Computed values

According to GGA-PBEsol, ZnIn4P4Se (space group No. 160) has a cell volume (hexagonal axes, Z = 3) of 746.6 Å³ and a volume per atom of 24.89 Å³.